We ran DFT-r2SCAN on IrRhLa2B2N2 (P-4m2, No. 115) and found that its plasma energy is 3.7 eV, its root mean square Fermi speed is 0.63 ×10⁶ m/s, its coupling weighted logarithmic mean phonon energy is 25 meV, its coupling weighted root mean square phonon energy is 44 meV, its lambda times mean square phonon energy is 510 meV² and its phonon energy below which half of lambda lies is 21 meV.
We ran DFT-r2SCAN on RhScSi (Pnma, No. 62) and found that its plasma energy (a) is 2.1 eV, its plasma energy (b) is 3.1 eV and its plasma energy (c) is 2.6 eV.
We ran DFT-r2SCAN on InCuSm (P-62m, No. 189) and found that its plasma energy (a) is 2.5 eV and its plasma energy (c) is 4.8 eV.
We ran DFT-r2SCAN on Au3RhHf2 (P4mm, No. 99) and found that its plasma energy is 3.4 eV, its root mean square Fermi speed is 0.42 ×10⁶ m/s, its coupling weighted logarithmic mean phonon energy is 6.9 meV, its coupling weighted root mean square phonon energy is 9.8 meV, its lambda times mean square phonon energy is 58 meV² and its phonon energy below which half of lambda lies is 7.2 meV.